{"formula": "ordered CdTe0.5Se0.5", "sg": "P-4m2", "case": "N_{Te}, in the growth environment that most promotes this defect", "xc": "r²SCAN+rVV10 with HSE06 band edges", "formation energy (E_F = E_g/2) [eV]": 2.85}
{"formula": "Cu2InAlTe4", "sg": "I-42m", "case": "Ni_{Cu}, in the growth environment that most promotes this defect", "xc": "r²SCAN+rVV10 with HSE06 band edges", "remark": "further charges may be stable", "formation energy (E_F = E_g/2) [eV]": 0.70}
{"formula": "CuGePS", "sg": "R3m", "case": "N_{S}, in the growth environment that most promotes this defect", "xc": "r²SCAN with HSE06 band edges", "formation energy (E_F = E_g/2) [eV]": 2.30}
{"formula": "alpha-PbO2-type germanium oxide", "case": "F_{O}, in the growth environment that most promotes this defect", "xc": "r²SCAN with HSE06 band edges", "remark": "further charges may be stable", "formation energy (E_F = E_g/2) [eV]": -0.56}
{"formula": "ordered Hg0.25Cd0.75Se", "sg": "P-43m", "case": "Hg_{Cd}, in the growth environment that most promotes this defect", "xc": "r²SCAN+rVV10 with HSE06 band edges", "formation energy (E_F = E_g/2) [eV]": 0.06}
{"formula": "ordered Mg0.2Cd0.8Se", "sg": "I-4", "case": "Li_{Cd}, in the growth environment that most promotes this defect", "xc": "r²SCAN+rVV10 with HSE06 band edges", "formation energy (E_F = E_g/2) [eV]": 0.42}
{"formula": "indium antimonate", "sg": "P21/c", "case": "N_{O}, site 4e, (x, y, z) = (0.36, 0.71, 0.67), μ limit with the lowest defect E_form", "xc": "r²SCAN with HSE06 band edges", "remark": "further charges may be stable", "formation energy (E_F = E_g/2) [eV]": 3.27}
{"formula": "titanium orthosilicate", "sg": "F-43m", "case": "O_{i}, in the growth environment that most promotes this defect", "xc": "r²SCAN with HSE06 band edges", "formation energy (E_F = E_g/2) [eV]": 2.55}
{"formula": "Be2Sn2As3P", "sg": "C2", "case": "Va_{P}, in the growth environment that most promotes this defect", "xc": "r²SCAN with HSE06 band edges", "formation energy (E_F = E_g/2) [eV]": 1.59}
{"formula": "lithium hexachloroniobate", "sg": "R-3", "case": "Ti_{Nb}, in the growth environment that most promotes this defect", "xc": "r²SCAN+rVV10 with HSE06 band edges", "remark": "The perfect crystal gains by a distortion that a defect or a carrier set off in another calculation, so it is probably unstable at 0 K, and these numbers are for the undistorted form", "formation energy (E_F = E_g/2) [eV]": 1.16}
{"formula": "strontium hexafluorozirconate", "sg": "Cmme", "case": "Zr_{Sr}, in the growth environment that most promotes this defect", "xc": "r²SCAN with HSE06 band edges", "remark": "further charges may be stable", "formation energy (E_F = E_g/2) [eV]": -2.73}
{"formula": "La2Si2O7", "sg": "C2/m", "case": "O vacancy, site 2c at 0 0 0.5, in the growth that favours it most", "xc": "r²SCAN with HSE06 band edges", "remark": "further charges may be stable", "formation energy (E_F = E_g/2) [eV]": -0.67}